Ta3WS6 (R3) was studied in PET-OMAD-S (machine-learned potential), where its conventional cell volume (hexagonal axes, Z = 3) equals 509.8 Å³. H2Si2O3 (Fdd2) was studied in r²SCAN, where its cell volume equals 810.9 Å³, its number of atoms in the cell equals 56 and its volume per atom equals 14.48 Å³. Within PET-OMAD-S (machine-learned potential), CaGa2Se4 (I-4) is found to have a unit cell volume of 356.1 Å³ and a number of atoms in the cell of 14. KBr3 (P-1) was studied in B1WC, where its unit-cell volume (8 atoms) equals 309.8 Å³. MnAu3Al (P21/m) was studied in GGA-PBEsol, where its volume of the unit cell (Z = 2) equals 158.5 Å³. GeSi7 (P2_1) was studied in r2SCAN+rVV10, where its unit cell volume equals 985.0 Å³ and its number of formula units Z equals 6. Within GFN1-xTB (tight binding), NbW3Se8 (Pm) (remark: doubtful: it relaxed to a cell whose proportions differ from the given one's by over 8%) is found to have a volume of the unit cell of 221.1 Å³ and a number of atoms in the cell of 12. Within r²SCAN, La2MgIn2 (P4/mbm) is found to have a conventional cell volume (Z = 2) of 308.9 Å³ and a volume per atom of 30.89 Å³. Within GGA-PBEsol, Zr5VC6 (C2/m) is found to have a volume of the conventional unit cell of 289.8 Å³ and a number of atoms in the cell of 24. δ2-MoN was studied in r²SCAN, where its unit cell volume equals 39.83 Å³ and its number of atoms in the cell equals 4. MgTi2O5 (Cmc2_1) was studied in r²SCAN, where its conventional cell volume (32 atoms) equals 362.2 Å³. Within r²SCAN, Ti3Ru4Zn (R-3m) is found to have a conventional cell volume (hexagonal axes) of 338.1 Å³, a number of atoms in the cell of 24 and a volume per atom of 14.09 Å³. Tc3Ge (P6_3/mmc) was studied in r²SCAN, where its unit cell volume equals 113.7 Å³ and its number of formula units Z equals 2. Within r²SCAN, KHSe (R3m) is found to have a cell volume V (hexagonal axes, Z = 3) of 231.6 Å³ and a volume per atom of 25.73 Å³. Within r2SCAN+rVV10, CuRuO5 (C2/c) is found to have a unit cell volume of 379.7 Å³, a number of atoms in the cell of 28 and a volume per atom of 13.56 Å³. Within r²SCAN, iron pyrite (FeS2) is found to have a volume of the conventional unit cell (12 atoms) of 157.8 Å³.